Y4RhSb (space group P21/m) was studied in DFT-r2SCAN, where its average Bader volume of Y equals 20.8 Å3, its average Bader volume of Rh equals 37.6 Å3 and its average Bader volume of Sb equals 43.1 Å3.
Within DFT-r2SCAN, perovskite-type LaRh3B is found to have an average Bader volume of La of 18.1 Å3, an average Bader volume of Rh of 17.3 Å3 and an average Bader volume of B of 7.2 Å3.
SrPdZn2In (space group Imm2) was studied in DFT-r2SCAN, where its average Bader volume of Sr equals 19.6 Å3, its average Bader volume of Pd equals 25.7 Å3, its average Bader volume of Zn equals 20.0 Å3 and its average Bader volume of In equals 23.9 Å3.
MnNiRh14 (space group P4/mmm) was studied in DFT-r2SCAN, where its average Bader volume of Mn equals 9.8 Å3, its average Bader volume of Ni equals 10.5 Å3 and its average Bader volume of Rh equals 14.1 Å3.
Within DFT-r2SCAN, ThMg2 (space group Fd-3m) is found to have an average Bader volume of Th of 41.4 Å3 and an average Bader volume of Mg of 15.1 Å3.
Hf2NbSi2 (space group P4/mbm) was studied in DFT-r2SCAN, where its average Bader volume of Hf equals 14.5 Å3, its average Bader volume of Nb equals 18.2 Å3 and its average Bader volume of Si equals 19.5 Å3.
Y4ZnAl12 (space group Im-3m) was studied in DFT-r2SCAN, where its average Bader volume of Y equals 16.3 Å3, its average Bader volume of Zn equals 23.7 Å3 and its average Bader volume of Al equals 19.7 Å3.
Y4PdSn3 (space group Pmm2) was studied in DFT-r2SCAN, where its average Bader volume of Y equals 17.8 Å3, its average Bader volume of Pd equals 32.5 Å3 and its average Bader volume of Sn equals 36.1 Å3.